DFT results

PET-OMat-S (machine-learned potential) gives the Y2ZrCo2(100) surface in Immm, #71 (7.5 Å film) a surface energy γ of 1.2 J/m^2. r2SCAN+rVV10 predicts that the LiRuRhSn(110) surface in F-43m, #216 has a surface energy γ of 2.0 J/m^2. DFT (r2SCAN) gives the double perovskite Sr2GdSbO6(010) surface (top layer O, then O and SrO) a surface energy γ of 1.3 J/m^2. DFT (r2SCAN) gives the TiCrC2(10-12) surface in P6_3/mmc, #194 a surface energy γ of 2.4 J/m^2. PET-OMat-S (machine-learned potential) gives the D03 Fe3Ge(110) surface (6.0 Å film) a surface energy γ of 1.8 J/m^2. DFT (r2SCAN) predicts that the Zr3N(11-22) surface in P6_322, #182 has a surface energy γ of 2.1 J/m^2. DFT (r2SCAN) gives the Ba2Ca2Zn3As3F5(0001) surface in R-3m, #166 a surface energy γ of 0.3 J/m^2. r2SCAN+rVV10 gives the NaSn3Se4(221) surface in Cmmm, #65 a surface energy γ of 0.4 J/m^2.